Compound, Symmetry, System, Functional, Remark, Result
GaS, "C2/m, #12", -, r2SCAN+rVV10, -, electron effective mass parallel to the layers 0.33 m_e; DOS effective mass md* of the conduction band 0.40 m_e; CB effective density of states at room temperature 6.3e+18 cm^-3; splitting between the lowest and second-lowest conduction bands 0.27 eV; hole effective mass mh* 0.93 m_e; in-plane mh* 1.8 m_e
Sn5C, "P3m1, #156", -, DFT-PBEsol, -, room-temperature resistivity 121.4 μΩ-cm
LuYMgSnO6, "Pc, #7", -, DFT (r2SCAN), -, E_form -3.09 eV atom⁻¹
In2Al5P3As4, "R3m, #160", "ε_[0001] = -4.5%, uniaxial", DFT (LDA), -, cell volume per atom 22.1 Å³/atom
orthorhombic In4Te3(010) with a fcc Cu(111) overlayer, -, -, r2SCAN+rVV10, -, shortest interfacial contact distance 2.56 Å; interfacial dipole energy 0.633 eV
CsRb2Br3, Immm, -, r2SCAN+rVV10, -, convex hull distance ΔE_hull 22 meV per atom; atomization energy per atom 3.14 eV atom⁻¹; density 3.54 g/cm^3
Nd2AlO3N, "I4mm, #107", T = 600 K, DFT (r2SCAN), -, κL 4.4 W m⁻¹ K⁻¹; isotope-pure lattice thermal conductivity (LTC) 4.4 W m⁻¹ K⁻¹; κL at 100 nm grain size 3.6 W m⁻¹ K⁻¹; lattice thermal diffusivity 1.4 mm²/s; isochoric heat capacity per unit volume 3.12 MJ/(m³ K); heat-capacity-weighted anharmonic phonon linewidth as a percentage of frequency 5.5
Mg2SiO4, "Cmc2_1, #36", -, DFT (r2SCAN), -, powder d_eff 0.17 pm/V; maximum SHG coefficient d for parallel pump and harmonic polarizations 0.27 pm/V; Miller coefficient 0.019 pm/V
Sr4FeIrO8, "Cmmm, #65", -, r2SCAN+U, -, plasma frequency 1.08 eV; square root of the mean-square Fermi velocity 1.14 ×10⁵ m/s; resistivity–mean free path product (ρλ) 66.2 ×10⁻¹⁶ Ω m²; smallest intraband plasma frequency 0.72 eV; maximum plasma frequency 1.24 eV; ρλ along the most favorable axis 56.5 ×10⁻¹⁶ Ω m²
ScHfZr2As4, "P2/m, #10", -, DFT (r2SCAN), -, ⟨q_Bader⟩(Sc) 1.62 e; ⟨q_Bader⟩(Hf) 1.78 e; ⟨q_Bader⟩(Zr) 1.68 e; ⟨q_Bader⟩(As) -1.69 e
Pd6Ag3Sb, "P2_1/m, #11", -, DFT (r2SCAN), -, N(EF) 0.32 per eV per atom
B19 MoRh, Pmma, -, DFT (r2SCAN), -, stiffness matrix element C44 118 GPa; stiffness matrix element C55 101 GPa; stiffness matrix element C66 138 GPa
ScHfB4, "P6/mmm, #191", -, PBEsol with spin–orbit coupling, -, "temperature coefficient of resistance (TCR) at room temperature 0.54 % per K; resistivity ρ at T = 77 K 0.32 μΩ-cm; 8 nm wire resistivity at room temperature along the best of three axes 18 μΩ-cm; current-weighted MFP at room temperature 19 nm; Drude scattering time τ at room temperature 24 fs; κe (Wiedemann–Franz, 300 K) 110 W m⁻¹ K⁻¹"
"cubic Si(100) with an orthorhombic Li2PdO2(001) overlayer, lattice match 2", -, -, r2SCAN+rVV10, -, shortest interfacial contact distance 1.65 Å
BaSI, "C2/m, #12", -, BLYP+D3, -, cell volume per atom 37.2 Å³/atom
MnPt6Cu, "Fm-3m, #225", -, r2SCAN with spin–orbit coupling, -, magnetic anisotropy constant K -1.30 MJ/m³; magnetocrystalline anisotropy energy -0.96 meV per magnetic atom
C10H12ClNO2, "P-1, #2", -, r2SCAN+rVV10, -, K0 12 GPa
Y2Zn2Pb, "P4/mbm, #127", -, DFT (r2SCAN), -, density 7.385 g/cm^3; ⟨dNN⟩ 2.789 Å; lattice constant a 7.191 Å; lattice constant c 4.486 Å; mean distance between the lead site and the 4 closest atoms 2.862 Å
TaMoN2, Pmm2, -, HISS+SOC, -, mean density of states in a window of roughly ±0.2 eV centred on EF 0.280 states/eV per atom; ⟨vF⟩ 5.589 10⁵ m/s
AgHg3SbO6, "R-3c, #167", -, DFT (r2SCAN), -, ⟨q_Bader⟩(Ag) 0.66 e; ⟨q_Bader⟩(Hg) 1.01 e; ⟨q_Bader⟩(Sb) 2.99 e; ⟨q_Bader⟩(O) -1.11 e
a-ZrTaB (atomic ratio Zr:Ta:B = 60:14:26), -, -, DFT (r2SCAN), a learned potential made the glass, density 7.596 g/cm^3; mean coordination number 11.637; average distance between bonded atoms 2.937 Å; E_form -0.138 eV atom⁻¹
Cd2Zn3Se5, I-4m2, "+3.6% biaxial strain in the (001) plane, other dimensions held", DFT (r2SCAN), -, electron effective mass 0.10 m_e
AlC3NH8Cl2, "P-1, #2", -, r2SCAN+rVV10, -, Pugh's ratio B/G 1.92; longitudinal elastic wave velocity (vl) 3.49 km s⁻¹; shear wave velocity 1.94 km s⁻¹; mean sound velocity vm 2.16 km s⁻¹; Debye temperature θD 288 K; theoretical minimum κL 0.82 W m⁻¹ K⁻¹
Ti5NbC5, "C2/m, #12", -, DFT (r2SCAN), -, stiffness matrix element C11 468 GPa; stiffness matrix element C12 107 GPa; stiffness matrix element C13 123 GPa; stiffness matrix element C22 504 GPa; stiffness matrix element C23 106 GPa; stiffness matrix element C33 472 GPa